First-principles data

## Mg4Au5Bi (space group No. 123)
r²SCAN results
modulus of rigidity (G): 21.2 GPa
elastic modulus: 58.9 GPa
Poisson's ratio σ: 0.39
mass per unit volume: 11.4 g/cc
hydrostatic bulk modulus: 86.2 GPa
elastic anisotropy index Aᵁ: 0.87

## Hf3Co8Ga (space group No. 160)
r²SCAN with spin–orbit coupling results
magnetocrystalline anisotropy coefficient: 0.68 MJ/m³
magnetocrystalline energy: 0.084 meV per magnetic atom
magnetocrystalline anisotropy field μ₀H_A: 2.5 T
κ (magnetic hardness): 1.36
upper limit of the energy product: 92 kJ/m³
spin-only magnetisation: 0.68 T

## a-Si-Al-Y-O-N (cation ratio Si:Al:Y = 66:22:12, N/(N+O) = 0.11)
HSE06 results
remark: a learned potential made the glass
calculated Eg including tail states: 4.957 eV

## Ti6C5F (space group No. 12)
r²SCAN results
Im ε_inter at ħω = 0.5 eV: 32
Im ε_inter at ħω = 0.75 eV: 21
Im ε_inter at ħω = 1 eV: 15
Im ε_inter at ħω = 1.25 eV: 11
Im ε_inter at ħω = 1.5 eV: 11
Im ε_inter at ħω = 2 eV: 11

## CaZr2Pt2 (space group No. 139)
r²SCAN results
Im ε_inter at ħω = 0.5 eV: 35
Im ε_inter at ħω = 0.75 eV: 37
Im ε_inter at ħω = 1 eV: 35
Im ε_inter at ħω = 1.25 eV: 19
Im ε_inter at ħω = 1.5 eV: 16
Im ε_inter at ħω = 2 eV: 11

## PdGeS3 (space group C2/m), interstitial Pd
r²SCAN+rVV10 with HSE06 band edges results
remark: further charges may be stable
(2+/1+) level relative to the valence band maximum: 0.32 eV
(2+/1+) level's depth below the conduction band minimum: 1.91 eV
(1+/0) level relative to the valence band maximum: 1.00 eV
(1+/0) level's depth below the conduction band minimum: 1.23 eV

## MnPd2Pt9 (space group No. 123)
r²SCAN results
modulus of rigidity (G): 71.5 GPa
elastic modulus: 195 GPa
Poisson's ratio σ: 0.37
mass per unit volume: 18.5 g/cc
hydrostatic bulk modulus: 241 GPa
elastic anisotropy index Aᵁ: 0.59

## Im-3m Mo(110) on P-4m2 InGaSb2(100) [zincblende (110)]
r²SCAN+rVV10 with HSE06 band edges results
remark: this method failed a lab check: a barrier's change between two metals on one substrate
n-type SBH: -0.23 eV
p-type SBH: 0.34 eV